Calculated properties

At the r²SCAN level, the (20-21) surface of ScMgIn (space group P-62m) shows a surface formation energy of 1.11 J/m2. According to r²SCAN, a (211) slab of Fr2Te (space group Fm-3m, no. 225) has a surface formation energy of 0.20 J/m2. At the r²SCAN level, a (3-2-12) slab of MnFe8 (space group R-3, no. 148) shows a surface formation energy of 2.47 J/m2. At the HSE level, a (100) slab of Pb4Se3Te (space group P21/m, no. 11) (10.1 Å film) (remark: doubtful: the cells may differ in a second way, such as a distortion that only some of them made, so their differences needn't come from the stated change) shows a surface formation energy of 0.28 J/m2. According to mBEEF, a (001) slab of SrHN (space group Cmcm, no. 63) (10.8 Å film) has a surface formation energy of 0.32 J/m2. According to r²SCAN, the (210) surface of Ti4MnBi2 (space group I4/mcm) has a surface formation energy of 1.25 J/m2. According to r²SCAN, the (001) surface of KIO4 (space group I41/a) has a surface formation energy of 0.22 J/m2. According to r²SCAN, a (211) slab of Gd2RhIr (space group Fm-3m, no. 225) has a surface formation energy of 1.45 J/m2. According to r²SCAN, a (551) slab of RaGeF6 (space group F-43m, no. 216) has a surface formation energy of 0.29 J/m2. According to r²SCAN, a (01-13) slab of NbCr2C2 (space group P-3m1, no. 164) has a surface formation energy of 1.93 J/m2. According to r²SCAN, the (31-1) surface of SrCaN2 (space group C2/m) (ending in Ca over Sr2N4) has a surface formation energy of 0.59 J/m2. According to r²SCAN, a (010) slab of Gd2ICl5 (space group Amm2, no. 38) has a surface formation energy of 0.42 J/m2. According to r²SCAN, a (10-11) slab of AuZn2 (space group P-62m, no. 189) has a surface formation energy of 0.73 J/m2. According to r2SCAN+D3(BJ), a (010) slab of HfPdSi (space group P21/m, no. 11) (7.8 Å film) (remark: doubtful: it includes the strain energy of another functional's geometry) has a surface formation energy of 2.71 J/m2. According to r2SCAN+rVV10, a (11-20) slab of Mg4Te3S (space group R3m, no. 160) has a surface formation energy of 0.43 J/m2. According to r2SCAN+D3(BJ)-ATM+SOC, a (11-20) slab of TaVB4 (space group P6/mmm, no. 191) (9.1 Å film) has a surface formation energy of 3.08 J/m2. At the r²SCAN level, a (001) slab of Sc3As2 (space group Pnma, no. 62) (terminated by half a plane of As, with Sc, Sc, As, Sc, Sc, As, Sc, Sc, 2 As, Sc and Sc beneath) shows a surface formation energy of 1.11 J/m2. According to HSE12s, a (001) slab of Au3Ag6In2 (space group C2/m, no. 12) (10.1 Å film) (remark: doubtful: it includes the strain energy of another functional's geometry) has a surface formation energy of 0.83 J/m2. According to r2SCAN+rVV10, a (110) slab of LaZnSb2 (space group P21/c, no. 14) has a surface formation energy of 0.68 J/m2. At the r2SCAN+SOC level, a (010) slab of LaY5As6 (space group C2/m, no. 12) (18.5 Å film) (remark: doubtful: it includes the strain energy of another functional's geometry) shows a surface formation energy of 1.48 J/m2. At the r²SCAN level, a (100) slab of Nd2As4O9 (space group P-1, no. 2) shows a surface formation energy of 0.29 J/m2. According to GGA-PBEsol, a (100) slab of V2Pd3 (space group Cmcm, no. 63) (13.5 Å film) has a surface formation energy of 2.21 J/m2. According to SevenNet-0 (machine-learned potential), the (100) surface of RuO2 (space group C2/m) (6.9 Å film) has a surface formation energy of 1.01 J/m2. According to r²SCAN, the (101) surface of Ca5Pd2In (space group I4/mcm) (ending in half a plane of Ca over Ca and Pd) has a surface formation energy of 0.76 J/m2. At the r²SCAN level, a (100) slab of Ca3TbAlTi3O12 (space group Ia-3, no. 206) (remark: may be polar) shows a surface formation energy of 1.26 J/m2. At the r²SCAN level, a (010) slab of Gd2Mn2Ni5Cu3 (space group Cmcm, no. 63) shows a surface formation energy of 1.70 J/m2. At the HSE level, the (110) surface of Fr2Se3 (space group Cmc21) (6.5 Å film) shows a surface formation energy of 0.10 J/m2. At the r²SCAN level, a (114) slab of La3Ni4Si4 (space group Immm, no. 71) (Si-terminated, with Si and LaNi beneath) shows a surface formation energy of 1.14 J/m2. At the r²SCAN level, the (001) surface of ThNBr (space group P4/nmm) shows a surface formation energy of 0.06 J/m2. At the revTPSS level, a (11-20) slab of 2H-aluminum phosphide (15.4 Å film) (remark: doubtful: it includes the strain energy of another functional's geometry) shows a surface formation energy of 0.84 J/m2. At the GGA-PBEsol level, a (0001) slab of Ca2Mg4Zn (space group R-3m, no. 166) (7.4 Å film) shows a surface formation energy of 0.70 J/m2. According to r²SCAN, the (100) surface of Sc2GaAl (space group Amm2) has a surface formation energy of 1.41 J/m2.